Computed values

Q: What does r2SCAN give for ZrTi2O6 in No. 1?
A: The cell volume (36 atoms) is 392.8 Å³.

Task: estimate the MACE-MPA-0+D3(BJ) (machine-learned potential) result for PbSrTi2O6 in No. 123.
Answer: unit cell volume (10 atoms) 121.6 Å³

Q: What does PBEsol give for otavite (CdCO3)?
A: The volume of the unit cell (hexagonal axes) is 344.7 Å³ and the number of formula units Z is 6.

Task: estimate the PBE+D3(BJ) result for Al2TeSe in No. 8.
Answer: cell volume 663.7 Å³ and number of formula units Z 6

Q: What does LDA give for Sn5Pb3Si2 in No. 8?
A: The volume of the conventional unit cell (Z = 2) is 620.2 Å³ and the volume per atom is 31.01 Å³.

Q: What does PBEsol+D3(BJ) give for GaAl2BSb4 in R3m?
A: The unit-cell volume (hexagonal axes) is 610.9 Å³, the number of atoms in the cell is 24 and the volume per atom is 25.46 Å³.

Task: estimate the PBEsol result for Ti3CN2 in No. 139.
Answer: unit cell volume 113.8 Å³ and number of formula units Z 2

Task: estimate the r2SCAN result for SnSe2 in I4/mcm.
Answer: unit cell volume (Z = 4) 310.7 Å³ and volume per atom 25.89 Å³

Task: estimate the PET-OMat-S (machine-learned potential) result for V3Mn3Pb2 in No. 187.
Answer: conventional cell volume 120.9 Å³, number of atoms in the cell 8 and volume per atom 15.11 Å³

Q: What does r2SCAN give for Cs2Np3O11 in No. 99?
A: The unit cell volume is 299.0 Å³ and the number of atoms in the cell is 16.

Q: What does PBEsol give for Ba2CaSb2 in P-3m1?
A: The unit cell volume (Z = 1) is 197.5 Å³ and the volume per atom is 39.49 Å³.

Q: What does HSE12s+SOC give for GaAl3 in C2/m?
A: The unit cell volume is 132.5 Å³ and the number of formula units Z is 2.

Task: estimate the r2SCAN result for Mg2CdZnSe4 in No. 25.
Answer: conventional cell volume (8 atoms) 207.6 Å³

Q: What does PET-OMAD-S (machine-learned potential) give for Rh3Cu in No. 123?
A: The volume of the conventional unit cell is 52.14 Å³, the number of formula units Z is 1 and the volume per atom is 13.04 Å³.

Q: What does HSE06 give for Ag3Al2Si3BO12 in No. 5?
A: The cell volume V (42 atoms) is 537.6 Å³.

Task: estimate the r2SCAN result for EuSi3 in No. 123.
Answer: cell volume V 72.49 Å³ and number of formula units Z 1

Task: estimate the HSE06 result for IrRhZnGa in F-43m.
Answer: unit cell volume (16 atoms) 215.6 Å³ and volume per atom 13.48 Å³

Q: What does PBE give for ordered CdS0.5Se0.5 in No. 12?
A: The volume of the conventional unit cell is 356.5 Å³, the number of atoms in the cell is 16 and the volume per atom is 22.28 Å³.

Q: What does LDA give for Y4S5 in No. 87?
A: The volume of the conventional unit cell (Z = 2) is 392.6 Å³.

Q: What does r2SCAN+rVV10 give for K2Ag2GeSe4 in No. 70?
A: The unit cell volume is 1956 Å³ and the number of formula units Z is 8.

Task: estimate the r2SCAN result for YSc3C2S2 in No. 156.
Answer: cell volume V (Z = 1) 130.4 Å³

Task: estimate the r2SCAN result for Ti2NiPtAl10 in I4/mmm.
Answer: cell volume (28 atoms) 441.8 Å³ and volume per atom 15.78 Å³

Q: What does AM05 give for La3In2 in No. 139?
A: The conventional cell volume (Z = 2) is 303.8 Å³ and the volume per atom is 30.38 Å³.

Q: What does PBE give for W3Pd2GeSi3 in Fmm2?
A: The unit cell volume is 542.6 Å³ and the number of atoms in the cell is 36.